NNp2Sb in R-3m was studied in DFT (LDA) (remark: another spin order may be lower), where its net magnetic moment equals 7.15 μB/formula unit.

HgMg2Se3 in Cc was studied in r2SCAN+rVV10, where its net magnetic moment equals 0.00 μB/formula unit.

ErNaO2 in C2/c was studied in DFT (PBE) (remark: 4f moments left out), where its net magnetic moment equals 0.00 μB/formula unit.

Within r2SCAN+rVV10, BiInSn3 in P21/m is found to have a net magnetic moment of 0.00 μB/formula unit.

Al5CoCu4 in P4/mmm was studied in DFT (r2SCAN) (remark: another spin order may be lower), where its net magnetic moment equals 0.72 μB/formula unit.

Within DFT (r2SCAN), CdHSbSr in P4/nmm is found to have a net magnetic moment of 0.00 μB/formula unit.

CoCuLi2O3 in P42/mnm was studied in DFT (r2SCAN) (remark: another spin order may be lower), where its net magnetic moment equals 2.00 μB/formula unit.

Within r2SCAN+D4, BrCl2N in Pmm2 is found to have a net magnetic moment of 0.00 μB/formula unit.